Computed values

We ran r2SCAN+D3(BJ) on Pd3Sb2S8 in P-3m1, no. 164 and found that its conventional cell volume (13 atoms) is 325.0 Å³.